[DFT (r2SCAN)] PtGeO in Pca21, orthorhombic: unit cell volume = 167.6 Å³, number of atoms in the cell = 12, volume per atom = 13.96 Å³
[DFT (r2SCAN)] Cu2HgSnS4 in I-42m: volume of the unit cell (16 atoms) = 341.4 Å³, volume per atom = 21.34 Å³
[DFT (r2SCAN)] VCrGe2 in C2/m: unit cell volume (16 atoms) = 254.6 Å³, volume per atom = 15.91 Å³
[PET-OMat-S (machine-learned potential)] AlIn2P3 in Cc, monoclinic: volume of the unit cell (Z = 4) = 584.2 Å³, volume per atom = 24.34 Å³
[DFT (r2SCAN)] InCl in P63/mmc, hexagonal: unit cell volume = 159.4 Å³, number of formula units Z = 2, volume per atom = 39.85 Å³
[Tersoff (force field)] SiGe7 in Amm2, orthorhombic: unit cell volume = 380.3 Å³, number of formula units Z = 2
[DFT (r2SCAN)] Zn3CdS2Se2 in Pmm2, orthorhombic: unit cell volume = 179.9 Å³, number of formula units Z = 1, volume per atom = 22.48 Å³
[DFT (r2SCAN)] AlAsO4 in C2221, orthorhombic: volume of the unit cell (Z = 4) = 364.2 Å³
[DFT (r2SCAN)] RhThH6 in R-3m, rhombohedral: volume of the unit cell (hexagonal axes, 24 atoms) = 208.1 Å³
[DFT (r2SCAN)] TiCdO3 in R3c, rhombohedral: unit cell volume (hexagonal axes) = 340.5 Å³, number of formula units Z = 6
[DFT (PBE)] Hg4TeSe3 in P-43m, cubic: unit-cell volume = 260.5 Å³, number of formula units Z = 1
[PBE+D3(BJ)] InGaSe2 in P63mc: cell volume V = 215.3 Å³, number of atoms in the cell = 8, volume per atom = 26.91 Å³